Calculated properties

Crystal & Space group & System & Functional & Remark & Result \\
\hline
Ni2PtAl & P4/mmm, no. 123 & - & DFT (r2SCAN) & - & calculated energy gap including spin-orbit interaction 0.00 eV \\
CsTl2CuCl5 & I422 & - & r2SCAN+U+rVV10 & - & formation energy per atom -1.28 eV/atom \\
perovskite SrTaO2N & I4/mcm, no. 140 & conduction electrons & r2SCAN with spin–orbit coupling & The undoped crystal's own electrons and holes change the coefficient by 10 μV/K or more up to 10¹⁸ per cm³ at 900 K, and the second set's often at heavier doping and lower temperature too. Those values hang on the gap, and on giving electrons and holes the same relaxation time. r2SCAN usually makes a gap too narrow. HSE06 gives these bands a gap of 1.94 eV & thermoelectric power at room temperature and a carrier density of 1e+18 cm⁻³ -471 μV/K; thermoelectric power at room temperature and a carrier density of 1e+19 cm⁻³ -288 μV/K; thermoelectric power at room temperature and a carrier density of 1e+20 cm⁻³ -165 μV/K; thermoelectric power at room temperature and a carrier density of 1e+21 cm⁻³ -58 μV/K \\
MgI2(0001)/K3P(10-10) interface, fit 2 & - & - & r2SCAN+rVV10 & - & work of interfacial separation 0.141 J/m^2; shortest interfacial contact distance 3.42 Å; interfacial dipole energy 0.710 eV \\
ordered MoS1.5Te0.25Se0.25 & P1, no. 1 & - & B3PW91 & - & calculated E_g (direct) 2.367 eV \\
LaMg3InAs4 & Pnma, no. 62 & - & r2SCAN+rVV10 & - & calculated E_g (direct) 1.02 eV \\
GeAs2 & Pbam, no. 55 & - & HSE06 with spin–orbit coupling & - & intrinsic Seebeck coefficient at 600 K -537 μV/K; intrinsic Seebeck coefficient at 900 K -360 μV/K \\
Ra2As6O11 & P1, no. 1 & - & DFT (r2SCAN) & - & shortest As–O bond length 1.68 Å; shortest Ra–O bond length 2.80 Å \\
Mg2NiGa & F-43m & - & DFT (r2SCAN) & - & formation energy per atom -0.12 eV/atom \\
Tl3La2YS6 & C2/m & - & r2SCAN+rVV10 & - & m_h* (⊥ ab plane) 0.26 mₑ; m*_h,a 0.60 mₑ; hole effective mass along the b axis 0.60 mₑ \\
V3Ru4Si & R-3m, no. 166 & - & DFT (r2SCAN) & - & ⟨ε_2^inter⟩ (800–2500 nm) 35 \\
TlSrIO6 & P312 & - & DFT (r2SCAN) & - & V_zz(I) 1.48 ×10²¹ V/m²; (V_xx − V_yy)/V_zz at the I site 0.00; abs(C_Q) for I 24.6 MHz; frequency of the uppermost I NQR line 7.38 MHz; V_zz(O) 13.8 ×10²¹ V/m²; (V_xx − V_yy)/V_zz at the O site 0.58 \\
K2NbF6 & P4_2/mnm, no. 136 & - & hybrid DFT (HSE06) & - & calculated E_g (direct) 2.42 eV \\
Sr2ZnInO5 & Cmc21 & - & DFT (r2SCAN) & - & E above hull 97 meV per atom; E_coh per atom 4.56 eV/atom; ρ 5.92 g cm⁻³ \\
Sr5CuIr4O18 & P1, no. 1 & - & DFT (r2SCAN) & - & site magnetic moment (max.) 0.96 μB; volume magnetization μ_0M 0.00 T \\
VRuB4 & Pmmn & - & DFT (r2SCAN) & - & formation energy per atom -0.41 eV/atom \\
non-crystalline GeAsSeS (atomic ratio Ge:As:Se:S = 21:22:51:6) & - & - & r2SCAN+rVV10 & a learned potential made the glass; this method failed its lab check; its conductivities tend to be low & harmonic Allen-Feldman heat conductivity at room temperature 0.157 W/mK; thermal diffusivity (300 K) 0.117 mm²/s \\
ScRuRhSb & F-43m, no. 216 & - & DFT (r2SCAN) & - & magnetic moment per atom 0.25 μB per atom \\
TaNb2Sb3 & Imm2 & - & DFT (r2SCAN) & without LO-TO splitting & top zone-centre optical mode 234 cm-1 \\
HgCd2S2Se & I-4m2, no. 119 & - & DFT (PBEsol) & without LO-TO splitting & top zone-centre optical mode 273 cm-1 \\
Sc2TiPd5 & Pbam & - & DFT (r2SCAN) & - & formation energy per atom -0.81 eV/atom \\
CuSO4·3H2O & Cc, no. 9 & - & r2SCAN+U & - & n(Cu 3d) per atom summed over filled states 9.2; occupied Cu 3d band center relative to the valence band maximum -3.17 eV; n(H 1s) per atom summed over filled states 0.4; occupied H 1s band center relative to the valence band maximum -7.37 eV; n(S 3p) per atom summed over filled states 1.2; occupied S 3p band center relative to the valence band maximum -6.03 eV \\
ZrVP & Pnma, no. 62 & - & DFT (r2SCAN) & - & average on-site force constant of Zr 213 N/m; average on-site force constant of V 206 N/m; average on-site force constant of P 209 N/m \\
Rb2Cu2ZrTe4 & C222, no. 21 & - & r2SCAN+rVV10 & - & V_zz(Rb) -1.36 ×10²¹ V/m²; (V_xx − V_yy)/V_zz at the Rb site 0.06; abs(C_Q) for Rb 4.40 MHz; frequency of the uppermost Rb NQR line 2.20 MHz; V_zz(Zr) 2.96 ×10²¹ V/m²; (V_xx − V_yy)/V_zz at the Zr site 0.01 \\